Crystal & Symmetry & experiment & Theory & Result \\
\hline
Y3C2S & P63/mmc & - & DFT-PBEsol & G 71 GPa; modulus of elasticity in tension 179 GPa \\
Ba$_2$MgIn & Cmcm, No. 63 & - & DFT-r2SCAN & G 13.2 GPa; modulus of elasticity in tension 33.0 GPa; Poisson's ratio 0.25; D$_{calc}$ 4.44 g/cm³; bulk modulus 22.3 GPa; elastic anisotropy index Aᵁ 0.69 \\
Ti2TaIr & Ama2 & - & DFT-r2SCAN & G 77.0 GPa; modulus of elasticity in tension 205 GPa; Poisson's ratio 0.33; D$_{calc}$ 12.2 g/cm³; bulk modulus 205 GPa; elastic anisotropy index Aᵁ 0.38 \\
Sc$_2$OCl$_2$ & C2/m, No. 12 & - & r²SCAN+rVV10 & G 20.7 GPa; modulus of elasticity in tension 52.3 GPa; Poisson's ratio 0.27; D$_{calc}$ 3.00 g/cm³; bulk modulus 32.2 GPa; elastic anisotropy index Aᵁ 3.7 \\
NaBaRhH$_6$ & F-43m, No. 216 & - & DFT-r2SCAN & G 16 GPa; modulus of elasticity in tension 41 GPa \\
Sr$_2$GeS$_4$ & Ama2, No. 40 & Sr2GeS4 (monoclinic, P21/m): density = 3.56 g/cm³ (calculated from X-ray cell) & r²SCAN+rVV10 & G 20.9 GPa; modulus of elasticity in tension 53.4 GPa; Poisson's ratio 0.28; D$_{calc}$ 3.51 g/cm³; bulk modulus 39.0 GPa; elastic anisotropy index Aᵁ 0.16 \\
low-barium disilicate & - & density = 3.73 g/cm³ & DFT-r2SCAN & G 36.3 GPa; modulus of elasticity in tension 90.1 GPa; Poisson's ratio 0.24; D$_{calc}$ 3.76 g/cm³; bulk modulus 56.9 GPa; elastic anisotropy index Aᵁ 0.29 \\
Zn2NiF6 & C2/m & - & r²SCAN+U & G 22.8 GPa; modulus of elasticity in tension 62.8 GPa; Poisson's ratio 0.38; D$_{calc}$ 4.66 g/cm³; bulk modulus 83.4 GPa; elastic anisotropy index Aᵁ 2.0 \\
Dy$_5$Zr$_3$Ir$_2$Al$_2$ & F-43m, No. 216 & - & DFT-r2SCAN & G 34 GPa; modulus of elasticity in tension 90 GPa \\
Hf$_2$ZrC$_3$ & P-3m1, No. 164 & - & DFT-r2SCAN & G 187 GPa; modulus of elasticity in tension 445 GPa \\
Sr$_5$YS$_6$ & C2/m, No. 12 & - & r²SCAN+rVV10 & G 40.3 GPa; modulus of elasticity in tension 99.2 GPa; Poisson's ratio 0.23; D$_{calc}$ 3.86 g/cm³; bulk modulus 61.1 GPa; elastic anisotropy index Aᵁ 0.74 \\
L12 TmAl$_3$ & - & density = 5.598 g/cm³ (X-ray density) & DFT-r2SCAN & G 73.3 GPa; modulus of elasticity in tension 172 GPa; Poisson's ratio 0.17; D$_{calc}$ 5.62 g/cm³; bulk modulus 87.0 GPa; elastic anisotropy index Aᵁ 0.00 \\
Pt$_5$AgZn$_6$ & Cmmm, No. 65 & - & DFT-r2SCAN & G 65.9 GPa; modulus of elasticity in tension 176 GPa; Poisson's ratio 0.34; D$_{calc}$ 14.2 g/cm³; bulk modulus 179 GPa; elastic anisotropy index Aᵁ 0.50 \\
FePd$_3$Cu & Cmcm, No. 63 & - & DFT-r2SCAN & G 62.5 GPa; modulus of elasticity in tension 168 GPa; Poisson's ratio 0.34; D$_{calc}$ 10.6 g/cm³; bulk modulus 178 GPa; elastic anisotropy index Aᵁ 1.6 \\
Hf6GaSb2 & P-62m & - & DFT-r2SCAN & G 66.6 GPa; modulus of elasticity in tension 170 GPa; Poisson's ratio 0.28; D$_{calc}$ 12.1 g/cm³; bulk modulus 127 GPa; elastic anisotropy index Aᵁ 0.16 \\
RuPt$_3$ & P4/nmm, No. 129 & - & DFT-r2SCAN & G 90.9 GPa; modulus of elasticity in tension 247 GPa; Poisson's ratio 0.36; D$_{calc}$ 19.2 g/cm³; bulk modulus 286 GPa; elastic anisotropy index Aᵁ 0.60 \\
Rb$_6$SnI$_8$ & R-3, No. 148 & - & r²SCAN+rVV10 & G 5 GPa; modulus of elasticity in tension 13 GPa \\
Ba2RhAu & P21/m & - & DFT-r2SCAN & G 13.5 GPa; modulus of elasticity in tension 35.8 GPa; Poisson's ratio 0.32; D$_{calc}$ 7.77 g/cm³; bulk modulus 33.2 GPa; elastic anisotropy index Aᵁ 0.30 \\
Ti$_3$NiIr$_2$Al$_3$ & P-62m, No. 189 & - & DFT-r2SCAN & G 94.9 GPa; modulus of elasticity in tension 243 GPa; Poisson's ratio 0.28; D$_{calc}$ 8.38 g/cm³; bulk modulus 184 GPa; elastic anisotropy index Aᵁ 0.08 \\
Sr$_3$Ga$_2$O$_6$ & I4/mmm, No. 139 & - & DFT-r2SCAN & G 61 GPa; modulus of elasticity in tension 158 GPa \\
NiCu17P9 & I-4m2 & - & DFT-r2SCAN & G 52 GPa; modulus of elasticity in tension 137 GPa \\
Mn$_3$Rh$_4$O$_{11}$H & P-6m2, No. 187 & - & DFT-r2SCAN & G 78 GPa; modulus of elasticity in tension 210 GPa \\
C15 Au$_2$Pb & - & - & DFT-r2SCAN & G 22.3 GPa; modulus of elasticity in tension 62.1 GPa; Poisson's ratio 0.39; D$_{calc}$ 15.3 g/cm³; bulk modulus 95.9 GPa; elastic anisotropy index Aᵁ 0.00 \\
MgPt$_7$Si$_2$ & I4/mmm, No. 139 & - & DFT-r2SCAN & G 74.1 GPa; modulus of elasticity in tension 200 GPa; Poisson's ratio 0.35; D$_{calc}$ 15.6 g/cm³; bulk modulus 215 GPa; elastic anisotropy index Aᵁ 0.45 \\